| formula | space group | theory | result |
|---|---|---|---|
| Cs2PdAu | P-3m1 | r²SCAN+rVV10 | unit-cell volume (Z = 1) 148.0 Å³ |
| Ga4MgYb | P-6m2 | r²SCAN | unit-cell volume 113.7 Å³; number of atoms in the cell 6 |
| Bi2O6PdZn | R3 | r²SCAN | unit-cell volume (hexagonal axes) 379.5 Å³; number of formula units Z 3 |
| Na2PbSb2 | Ibam | PET-OMat-S (machine-learned potential) | unit-cell volume (Z = 4) 684.1 Å³ |
| BiLaO6Ru2 | R32 | GGA-PBEsol | unit-cell volume (hexagonal axes, Z = 3) 360.1 Å³ |
| AsFe2NNa | Cmcm | r²SCAN | unit-cell volume 291.2 Å³; number of formula units Z 4 |
| Ga3In | P63/mmc | r²SCAN | unit-cell volume 162.3 Å³; number of formula units Z 2 |
| Ba3HfP6Zr2 | C2/m | BEEF-vdW | unit-cell volume 597.0 Å³; number of formula units Z 2 |
| ordered In0.5Al0.5Bi | Pmmn | BEEF-vdW | unit-cell volume (8 atoms) 235.9 Å³ |
| Pb31SSe32 | C2/m | HSEsol | unit-cell volume (128 atoms) 3613 Å³ |
| CsH2Ni | Cmcm | r²SCAN | unit-cell volume 308.5 Å³; number of formula units Z 4 |
| L10 NiCu | P4/mmm | GGA-PBEsol | unit-cell volume (Z = 1) 21.59 Å³ |